DFT results

MgZnAl4O8 [F-43m] by MACE-MPA-0 (machine-learned potential) => unit cell volume 545.1 Å³, number of formula units Z 4, volume per atom 9.734 Å³
Cu3Sn [P-3m1] by r2SCAN+rVV10 => unit cell volume (Z = 4) 260.0 Å³
TiNb2Ga2 [P4/mbm] by MACE-MPA-0 (machine-learned potential) => unit cell volume 168.3 Å³, number of atoms in the cell 10
KHg2Cl5 [Immm] by r2SCAN => unit cell volume 410.6 Å³, number of atoms in the cell 16
half-Heusler LuNiSb [F-43m] by r2SCAN => unit cell volume (12 atoms) 241.1 Å³, volume per atom 20.09 Å³
Hg2Zn8S2Te3Se5 [C2] by Stillinger-Weber (force field) => unit cell volume 995.4 Å³, number of atoms in the cell 40
V4Pt [R-3m] by PBEsol => unit cell volume (hexagonal axes, 15 atoms) 198.2 Å³
In2NP [Pmc21] by PBEsol => unit cell volume (Z = 2) 159.5 Å³
PdS2Cl6 [P-1] by r2SCAN+rVV10 => unit cell volume (Z = 1) 223.7 Å³
LaYFe2CGe2 [Cm] by PBEsol => unit cell volume 233.7 Å³, number of atoms in the cell 14
SnGe [P63/mmc] by PET-OMAD-S (machine-learned potential) => unit cell volume (4 atoms) 94.33 Å³
WMnNiAl [F-43m] by vdW-DF-C09 => unit cell volume 201.8 Å³, number of atoms in the cell 16
CsBi [P4/mmm] by PBEsol => unit cell volume 76.03 Å³, number of formula units Z 1
B2 ZrRu [Pm-3m] by RPBE => unit cell volume 35.43 Å³, number of atoms in the cell 2
HgPt3Al8 [Pm-3m] by OFR2 => unit cell volume 212.1 Å³, number of formula units Z 1, volume per atom 17.68 Å³
PdGa [Pm-3m] by HISS => unit cell volume (2 atoms) 28.86 Å³
LaPd2Ge2 [I4/mmm] by PBEsol => unit cell volume (Z = 2) 189.7 Å³, volume per atom 18.97 Å³
SrMgAl4 [F-43m] by MACE-MPA-0 (machine-learned potential) => unit cell volume (24 atoms) 510.4 Å³
Ti2CrB6 [P6/mmm] by r2SCAN => unit cell volume 74.52 Å³, number of atoms in the cell 9, volume per atom 8.280 Å³
zinc fluorotitanate (ZnTiF6) [R-3] by LDA => unit cell volume (hexagonal axes) 286.5 Å³, number of formula units Z 3
Ti4W6O25 [Cmc21] by r2SCAN+U => unit cell volume 2380 Å³, number of formula units Z 4
half-Heusler HfRhSb by HSE06 => unit cell volume 244.0 Å³, number of atoms in the cell 12
Lu4Te2SeS [P2/m] by r2SCAN => unit cell volume 191.6 Å³, number of formula units Z 1
CsYTe3O8 [R-3] by vdW-DF3-opt2 => unit cell volume (hexagonal axes, Z = 6) 1345 Å³, volume per atom 17.24 Å³